[PBE] EuGe2-type SrGe2, (01-12) surface plane: surface energy γ = 0.68 J m⁻²
[LDA] bcc Mo, (111) surface plane, 4.6 Å film (remark: doubtful: it includes the strain energy of another functional's geometry): surface energy γ = 3.50 J m⁻² [lab value: Mo (Im-3m): mean surface energy 2.6 J/m²]
[revPBE] K2S3 (potassium sulfide) (#36), (100) surface plane, 3.6 Å film (remark: doubtful: it includes the strain energy of another functional's geometry): surface energy γ = 0.20 J m⁻²
[WC] In-Sn compound InSn (#12), (010) surface plane, 10.2 Å film (remark: doubtful: it includes the strain energy of another functional's geometry): surface energy γ = 0.50 J m⁻²